1. Na2MnGe2S6 (Cc): DFT (r2SCAN) magnetic moment 0.0 μB/atom
2. NiNb2O6 (P42/mnm): hybrid DFT (HSE06) magnetic moment 0.0 μB/atom
3. ZrCo3B2 (R-3m, #166): DFT (r2SCAN) magnetic moment 0.0 μB/atom
4. shcherbinaite (V2O5): r2SCAN+U magnetic moment 0.0 μB/atom